DFT results

Q: What does DFT (r2SCAN) give for Re on β-Ga2O3(100)?
A: The interface energy is 2.61 J/m².